DFT results

formula  space group  case  functional  remark  electron band mass [m0]
MgCaP$_2$Se$_6$  R3, No. 146  two-dimensional (2D) nanosheet, layer count 1  MGGAC  -  0.47
strontium hydride iodide  P4/nmm, No. 129  -  r2SCAN+rVV10  -  0.45
Ba4AsSe2F  P2/m  -  DFT-PBEsol  doubtful  0.34
VRbOF$_3$  Pbam, No. 55  -  r2SCAN+U  -  8.90
In3AlP2Sb2  Cmm2  -  DFT-r2SCAN  -  0.07
MnZnP$_2$O$_7$  P$\bar{1}$, No. 2  -  r2SCAN+U  -  0.47
carbon diselenide  Pa$\bar{3}$, No. 205  3 GPa  r2SCAN+rVV10  doubtful  1.35
Bi$_2$SeO$_6$  Ccce, No. 68  -  DFT-PBEsol  -  0.47
Sn$_2$NiFeTa$_2$  I$\bar{4}$2d, No. 122  -  DFT-r2SCAN  -  0.87
Rb$_2$K$_2$Cs$_4$Se$_3$S  Fmm2, No. 42  -  HISS  -  0.35
Au$_2$Cs$_6$Br$_3$Cl  C2/m, No. 12  -  r2SCAN+rVV10  -  0.65
W$_3$MoTe$_8$  Imm2, No. 44  (010)-plane biaxial strain: -1%  LAK  doubtful  0.45